double perovskite TaScSr2O6 (#14) by r2SCAN => total magnetic moment 0.00 μB per formula unit
PdNaAs (#139) by r2SCAN => net moment per formula unit 0.00 μB
Zr2GeAs (Cmcm) by r2SCAN => magnetic moment 0.00 μB/formula unit
Hg2Tl5Te5 (#12) by r2SCAN+rVV10 => magnetic moment per formula unit 0.00 μB
Nb3Fe3C (Fd-3m) by r2SCAN => magnetic moment per formula unit 6.14 μB
NiIr (I41/amd) by r2SCAN => net moment per formula unit 0.00 μB
Ca8HgGe15O40 (Pm) by r2SCANh => total magnetic moment per formula unit 0.00 μB
NaCo2P2O8 (#1) by r2SCAN => net magnetic moment 0.00 μB per formula unit
Ti2ScAs (#63) by WC (remark: another spin order may be lower) => total spin moment 0.85 μB/formula unit
RuZrSr2O6 (#87) by r2SCAN (remark: another spin order may be lower) => net moment per formula unit 2.0 μB
CoVWN4 (Imm2) by r2SCAN => magnetic moment 2.00 μB per formula unit
TiCdO3 (#161) by r2SCANh => total spin moment per formula unit 0.00 μB
Zr2Gd2O7 (#227) by r2SCAN => total magnetic moment 0.00 μB/formula unit
ScMg2KSe2S2 (#164) by r2SCAN => net magnetic moment per formula unit 0.00 μB
ReNiBiO6 (#9) by r2SCAN+U => net moment 0.00 μB per formula unit
Lu4Ca3O9 (#155) by r2SCAN => total magnetic moment 0.00 μB/formula unit
cubic perovskite MoBaO3 by PBEsol => total magnetic moment 0.00 μB per formula unit
TiOCl (#59) by optB88-vdW => net magnetic moment 0.00 μB per formula unit
Fe2TlS2 (#139) by PBEsol => total spin moment per formula unit 0.00 μB
TaCu7LaBa16Te7O48 (#65) by r2SCAN+U (remark: the magnetic order is undecided) => magnetic moment per formula unit 1.00 μB
C11b CuHf2 by r2SCAN => net moment per formula unit 0.00 μB
BiNi2Mg (#160) by r2SCAN+rVV10 => magnetic moment 0.00 μB/formula unit
Au2USi2 (#139) by HSE06 => net magnetic moment 0.00 μB per formula unit
SnAg2Mg (#225) by r2SCAN => magnetic moment 0.00 μB/formula unit
InCsBr3 (#225) by r2SCAN+rVV10 => net moment per formula unit 0.00 μB
monoclinic Cr5Te8 (#12) by PBEsol => magnetic moment per formula unit 14.24 μB
Au12Cu5Cs2 (#166) by PBE => net moment 0.00 μB/formula unit
RhCuMnHf (#216) by mBEEF (remark: another spin order may be lower) => net magnetic moment 4.59 μB/formula unit
Fe2BiTiO6 (#146) by revPBE => net magnetic moment 0.16 μB/formula unit
EuCdGeSe4 (Ama2) by LAK (remark: in its own antiferromagnetic order) => total spin moment 0.00 μB per formula unit
Al5Co6Ge (#65) by r2SCAN => net moment 0.00 μB/formula unit
GaLiO2 (#33) by r2SCAN => net moment per formula unit 0.00 μB